DFT results

orthorhombic O3 Sc1 Y1 (#73), native O interstitial, growth conditions giving the lowest defect formation energy | r²SCAN with HSE06 band edges (remark: further charges may be stable) | ΔEf(q = 0) with the Fermi energy at the VBM: 1.76 eV | ΔEf(q = -1) with the Fermi energy at the VBM: 4.17 eV | ΔEf(q = -2) with the Fermi energy at the VBM: 5.99 eV
monoclinic C1 Ho2 N6 Si4 (#14), C-on-N antisite defect, 4e (0.46, 0.71, 0.99), under optimal growth conditions for forming this defect | r²SCAN with HSE06 band edges | ΔEf(q = +1) with the Fermi energy at the VBM: 1.68 eV | ΔEf(q = 0) with the Fermi energy at the VBM: 2.17 eV | ΔEf(q = -1) with the Fermi energy at the VBM: 3.80 eV